Formula  Symmetry  System  Theory  Result
Pt (platinum)  -  (111) thin film, about 9 Å thick, with Pd for the outermost Pt  PBEsol+DMFT  coefficient of the T-linear term in the electronic heat capacity 5.685 mJ/(mol K²)
AlTaTi  P6$_3$/mmc  -  DFT (r2SCAN)  C$_V$ at 50 K 13.2 J/(mol K); C$_V$ at 100 K 36.3 J/(mol K); C$_V$ at 200 K 59.4 J/(mol K); C$_V$ at 298 K 66.9 J/(mol K); C$_V$ at 600 K 72.6 J/(mol K); C$_V$ at 1000 K 74.1 J/(mol K)